Computed values

* Y3Ga3Al (C2/m): r2SCAN net magnetic moment 0.18 μB per atom
* ScVCu4Al2 (P4/mmm): r2SCAN net magnetic moment 0.00 μB per atom
* LaY3C2S2 (R-3m): HSE06 net magnetic moment 0.00 μB per atom
* Fe4CoAl2 (R-3m): r2SCAN net magnetic moment 1.54 μB per atom